First-principles data

- Hf4IrAu [P4/mmm]: DFT-PBEsol cell volume V (Z = 1) 114.6 Å³
- alpha-MnS [Fm-3m]: MS-PBEl volume of the conventional unit cell 144.1 Å³, number of atoms in the cell 8
- SiSn [R3m]: DFT (LDA) conventional cell volume (hexagonal axes) 619.1 Å³, number of formula units Z 12
- RbNi3O6 [C2/m]: DFT-r2SCAN cell volume 276.2 Å³, number of formula units Z 2
- RbScTe2 [P63/mmc]: DFT-r2SCAN unit cell volume 274.3 Å³, number of atoms in the cell 8
- Ba2SeF2 [I4/mmm]: r²SCAN+rVV10 unit cell volume 239.8 Å³, number of atoms in the cell 10, volume per atom 23.98 Å³
- Ba2S3 [P-1]: DFT-PBEsol unit-cell volume (5 atoms) 143.5 Å³
- PdAgSn4 [P4/mmm]: DFT-HSE06 unit cell volume 144.6 Å³, number of atoms in the cell 6